First-principles data

r²SCAN with HSE06 band edges run on Mg3ZnO4 (space group No. 8), aluminum on the magnesium site, Wyckoff 2a (0.25, 0, 0.92), at the chemical potential limit that most favors the defect (remark: further charges may be stable) finished: defect formation energy at the valence band maximum (q = +1) = -3.07 eV, defect formation energy at the valence band maximum (q = 0) = 1.14 eV
r²SCAN+rVV10 run on Ca8AuBi5 (space group I-4) finished: hull distance = 32 meV atom⁻¹, E_coh = 3.46 eV/atom, density ρ = 5.99 g/cc, formation energy with SOC = -0.991 eV/atom
DFT (r2SCAN) run on LaPd2Sn (space group No. 194) finished: DOS at EF with SOC = 0.61 per eV per atom
r²SCAN+U run on Cu2FeScO4 (space group No. 164) finished: Sc-site Vzz = 2.88 ×10²¹ V/m², scandium electric field gradient (EFG) asymmetry parameter = 0.00, magnitude of CQ(Sc) = 15.3 MHz, highest pure quadrupole resonance frequency of scandium = 3.29 MHz
DFT (r2SCAN) run on FeNiB2 (space group No. 38) finished: second-order elastic constant C11 = 461 GPa, second-order elastic constant C12 = 190 GPa, second-order elastic constant C13 = 174 GPa, second-order elastic constant C22 = 376 GPa, second-order elastic constant C23 = 155 GPa, second-order elastic constant C33 = 499 GPa
DFT (r2SCAN) run on HP-LaPtSn finished: mean formation energy of a set of vacancies = 1.18 eV
DFT (LDA) run on P3Cl (space group No. 36) (remark: doubtful) finished: enthalpy of formation = -0.01 eV/atom
r²SCAN+rVV10 run on CaAgSeI (space group No. 166) finished: electron effective mass in the ab plane = 0.37 m₀, electron mass parallel to the c-axis = 0.44 m₀